At the r2SCAN+U level, monoclinic NiSO4·H2O [C2/c, monoclinic] shows a Neel temperature of 8.0 K, a mean field temperature of 13 K, a Curie Weiss temperature of -9.9 K, a magnon bandwidth of 3.7 meV, a fastest magnon speed of 1.5 km/s and a slowest magnon speed of 0.64 km/s. At the DD-RSH-CAM level, a substitutional C impurity at the N site (C_N) in monoclinic CaMg3GeN4 [Cm, monoclinic] (site 2a at 0.14 0 0.54) shows a transition level above valence band (0/-1) of 1.45 eV and a transition level below conduction band (0/-1) of 1.45 eV. According to r²SCAN, hexagonal Sc3IrIn3Si2 [P-62m, hexagonal] has an elastic constant (C11) of 179 GPa, an elastic constant (C12) of 65.9 GPa, an elastic constant (C13) of 69.0 GPa, an elastic constant (C33) of 169 GPa and an elastic constant (C44) of 73.8 GPa. According to r²SCAN, LaPd12 [I4/mmm] has a shear modulus of 41.9 GPa, a Young's modulus of 115 GPa, a Poisson ratio of 0.38, a density of 10.9 g/cm³, a hydrostatic bulk modulus of 157 GPa and a universal anisotropy index of 0.47. According to r²SCAN, trigonal NaInSiF6 [P312, trigonal] has a formation energy of -3.02 eV/atom. At the r²SCAN level, tetragonal Ba3In2O5Se [P4/mmm, tetragonal] shows a rms displacement along one axis at 298 K (Ba) of 0.103 Å, a rms displacement along one axis at 298 K (In) of 0.075 Å, a rms displacement along one axis at 298 K (O) of 0.135 Å and a rms displacement along one axis at 298 K (Se) of 0.120 Å. According to PBEsol, monoclinic Y2Co2CAl2 [C2/m, monoclinic] has a density of 5.301 g/cm³, a mean distance to the nearest neighbour of 2.152 Å, a lattice constant a of 10.77 Å, a lattice constant b of 3.946 Å, a lattice constant c of 6.881 Å and a β of the conventional cell of 129.2 °. At the HSE06 level, orthorhombic MgPd5 [Cmmm, orthorhombic] (+1.2% biaxial strain in the (001) plane) shows a lowest optical phonon at the zone centre (negative if imaginary) of 112.7 cm⁻¹. According to r2SCAN with HSE06 band edges, a Nb vacancy (V_Nb) in hexagonal KNbS2 [P6_3/mmc, hexagonal] (in the growth that favours it most) (remark: further charges may be stable) has a formation energy with Fermi level in mid gap of 3.96 eV. According to r²SCAN, tetragonal YGa2Bi [P4/mmm, tetragonal] has a width of hyperbolic range of 0.00 eV and a mean interband ε2 from 800 to 2500 nm of 70. According to HISS, monoclinic ZrSn2S2Se4 [C2/m, monoclinic] (at 1 GPa) has a calculated band gap of 1.14 eV. At the PET-MAD-S 1.6 (machine-learned potential) level, BaPdAlGa [R3m] shows a volume of 25.2 Å³/atom. At the r2SCAN+rVV10 level, C17H15NO3 [P-1] shows an electrons per atom (filled shells, C 2p) of 2.7, a band centre from the valence band top (filled shells, C 2p) of -5.42 eV, an electrons per atom (filled shells, H 1s) of 0.7, a band centre from the valence band top (filled shells, H 1s) of -6.11 eV, an electrons per atom (filled shells, O 2p) of 4.3 and a band centre from the valence band top (filled shells, O 2p) of -4.94 eV. At the PBEsol level, C11b Cr2Al [I4/mmm] (-1% uniaxial strain along [100]) shows a density of states within about 0.2 eV of the Fermi level of 0.856 states/eV per atom, a mean Fermi velocity of 2.736 10⁵ m/s, an energy relative to the unstrained cell of 1.139 meV/atom and a uniaxial stress, positive in tension of -3.047 GPa. According to r2SCAN+rVV10, In3Te4 [C2/m] has an absorption of a small sphere in water (400 to 700 nm) of 13 μm²/μm³ and an absorption of a small sphere in water (700 to 1350 nm) of 4.7 μm²/μm³. At the PBEsol level, orthorhombic HfTiSi2O8 [C222, orthorhombic] (-2.25% uniaxial strain along [010]) (remark: without LO-TO splitting) shows a highest zone-center phonon frequency of 892 cm-1. According to r2SCAN with spin–orbit coupling, orthorhombic Rb2PbBr3Cl [Immm, orthorhombic] has a r2SCAN gap with the coupling of 1.73 eV. According to r²SCAN, orthorhombic Sr2NiRhIn4 [Amm2, orthorhombic] (remark: metallic, and in good metals electrons carry most of the heat) has a bulk over shear modulus of 1.83, a longitudinal sound speed of 3.65 km/s, a transverse sound speed of 2.05 km/s, a mean sound speed of 2.28 km/s, a Debye temperature of 236 K and a minimum lattice thermal conductivity of 0.52 W/(m K). At the r2SCAN+U level, LiV(PO4)F [P-1] shows a vibrational free energy (50 K) of 85 meV/atom, a vibrational free energy (100 K) of 84 meV/atom, a vibrational free energy (200 K) of 78 meV/atom, a vibrational free energy (298 K) of 65 meV/atom, a vibrational free energy (600 K) of -8 meV/atom and a vibrational free energy (1000 K) of -156 meV/atom. According to r2SCAN+rVV10, Ru(0001) [P6_3/mmc] grown on YCu5(0001) [P6/mmm], coincidence cell 3 has a work of separation of 4.01 J/m², a shortest distance across of 2.40 Å and a contact potential of 0.910 eV. According to r2SCAN+U, SrCu(PO4)F [P212121] (remark: the magnetic order is undecided) has a largest atomic moment of 0.75 μB, a magnetisation of 0.12 T and a lead of parallel spins over the best other order of 0.0 meV per magnetic atom. According to MVS, SO4 [C2/c] has a net magnetic moment of 0.40 μB/atom. According to PBEsol, triclinic KPH [P1, triclinic] (+1.5% uniaxial strain along [100]) has a volume of 24.3 Å³/atom. At the r2SCAN+rVV10 level, rhombohedral Tl2O [R-3m, rhombohedral] shows a bulk modulus of 29 GPa.